Simulation summary

According to MACE-MPA-0 (machine-learned potential), NbVRh6 [P-6m2] has a unit-cell volume (Z = 1) of 115.0 Å³.

At the r2SCAN+rVV10 level, magnesium selenate (MgSeO$_{4}$) [Cmcm] shows a unit-cell volume (Z = 4) of 284.2 Å³.

According to GGA-PBE, Au$_{3}$Pd [Fm-3m] has a unit-cell volume of 277.4 Å³ and a number of atoms in the cell of 16.

According to GGA-PBEsol, RbCN [Pmmn] has a unit-cell volume of 153.5 Å³ and a number of atoms in the cell of 6.

According to r2SCAN+rVV10, GaGeO$_{6}$C [Pmmn] has a unit-cell volume (Z = 2) of 232.6 Å³.

At the r²SCAN level, Bi$_{2}$LiNa [P4/mmm] shows a unit-cell volume of 104.4 Å³ and a number of formula units Z of 1.

At the r²SCAN level, HfTh$_{2}$C$_{2}$Se$_{2}$ [I4/mmm] shows a unit-cell volume of 282.7 Å³, a number of atoms in the cell of 14 and a volume per atom of 20.19 Å³.

According to optB88-vdW, NiAs-type MoN [P63/mmc] has a unit-cell volume of 40.73 Å³, a number of formula units Z of 2 and a volume per atom of 10.18 Å³.

At the r2SCAN+rVV10 level, C$_{4}$H$_{6}$I$_{2}$S$_{3}$ [P2$_{1}$/c] shows a unit-cell volume (Z = 4) of 967.8 Å³ and a volume per atom of 16.13 Å³.

At the GGA-PBEsol level, Sn$_{2}$SSe [P3m1] shows a unit-cell volume of 105.3 Å³ and a number of formula units Z of 1.

According to revTPSS, rutile zinc fluoride has a unit-cell volume (Z = 2) of 71.04 Å³ and a volume per atom of 11.84 Å³.

According to rigid-ion Morse (force field), ordered Ba$_{0.5}$Sr$_{0.5}$TiO$_{3}$ [Amm2] (remark: doubtful) has a unit-cell volume of 249.0 Å³ and a number of atoms in the cell of 20.

At the MACE-MPA-0+D3(BJ) (machine-learned potential) level, Ag2InAlS2Se2 [C2] shows a unit-cell volume of 386.7 Å³ and a number of atoms in the cell of 16.

At the WC level, ordered HgTe$_{0.75}$S$_{0.25}$ [P-43m] shows a unit-cell volume (8 atoms) of 250.9 Å³ and a volume per atom of 31.36 Å³.

At the GGA-PBE level, Ga$_{2}$Fe$_{15}$Tb$_{2}$C$_{3}$ [R-3m] shows a unit-cell volume (hexagonal axes, 66 atoms) of 818.4 Å³.

At the GGA-PBE level, AlGaInN$_{3}$ [Cm] shows a unit-cell volume (Z = 4) of 304.8 Å³ and a volume per atom of 12.70 Å³.

At the GGA-PBEsol level, Pb2ZrSnO6 [I4mm] shows a unit-cell volume of 281.1 Å³ and a number of atoms in the cell of 20.

According to LDA, HgZn$_{5}$Se$_{6}$ [P3m1] has a unit-cell volume of 269.2 Å³ and a number of atoms in the cell of 12.

According to GGA-PBEsol, W$_{3}$Ti$_{2}$NbN$_{6}$ [P3m1] has a unit-cell volume (Z = 1) of 118.8 Å³.

According to optB88-vdW, ZnPd$_{2}$Au [P4/mmm] has a unit-cell volume (Z = 1) of 62.61 Å³.

According to r2SCAN+rVV10, BeGeW$_{2}$Te$_{6}$ [P-1] has a unit-cell volume of 1631 Å³, a number of formula units Z of 6 and a volume per atom of 27.18 Å³.

According to rev-vdW-DF2, C$_{3}$H$_{12}$AlN [R3m] has a unit-cell volume (hexagonal axes) of 483.8 Å³, a number of atoms in the cell of 51 and a volume per atom of 9.486 Å³.

According to r²SCAN, ordered Sc$_{2}$In$_{0.5}$Al$_{0.5}$ [P-6m2] has a unit-cell volume of 133.0 Å³ and a number of atoms in the cell of 6.

At the r²SCAN level, Co2NiAl3 [P3m1] (remark: doubtful) shows a unit-cell volume (6 atoms) of 75.01 Å³ and a volume per atom of 12.50 Å³.